Compound  Symmetry  System  Functional  Remark  Result
Cu2Al2Te3S  C2  aluminum on the copper site  r²SCAN+rVV10 with HSE06 band edges  further charges may be stable  transition level ε(2+/0) measured from the VBM 1.22 eV; transition level ε(2+/0) measured down from the CBM 0.84 eV; transition level ε(0/2-) measured from the VBM 1.97 eV; transition level ε(0/2-) measured down from the CBM 0.09 eV
alpha-aluminum oxide  R-3c  chromium substituting for aluminum  hybrid DFT (HSE06)  further charges may be stable  transition level ε(1-/2-) measured from the VBM 7.81 eV; transition level ε(1-/2-) measured down from the CBM 0.28 eV